DFT results

antiperovskite Li₃SeF
functional: DFT (r2SCAN)
volume of the unit cell: 61.61 Å³
number of atoms in the cell: 5